Simulation summary

monoclinic In4O8Sn [C2/m, monoclinic], temperature: 300, mass of: In, mass: 27.0 / Boltzmann equation in the hybrid HSE06, with In's mass set to 27 / coherence fraction κ_C/κ_L at room temperature (HSE06 phonon BTE, one element's mass changed): 4.02 % / Γ_4ph/Γ_total of heat-carrying modes (300 K, BTE, HSE06, modified mass for one element): 9.6 % / phonon mean free path at 50% cumulative lattice thermal conductivity at room temperature (BTE, HSE06, one element's mass changed): 29.9 nm / a-axis phonon thermal conductivity κ_ph at room temperature from HSE06 Boltzmann transport with one element's mass artificially changed: 6.44 W m⁻¹ K⁻¹ / b-axis lattice thermal conductivity κ_lat at room temperature with mass substitution on one element (HSE06, phonon BTE): 19.68 W m⁻¹ K⁻¹ / lattice thermal conductivity along the c axis at room temperature (BTE, HSE06) with the atomic mass of one element altered: 7.85 W m⁻¹ K⁻¹